Calculations on Mn2Se4Tl2V (C2/m, no. 12) with r²SCAN shifted to the HSE06 gap yield an index of refraction for b-polarized light (589 nm) of 3.10, a principal index of refraction at λ = 589 nm with vibration direction 10° from c of 3.13 and an index of refraction at 27° to the a-axis for a wavelength of 589 nm of 3.15.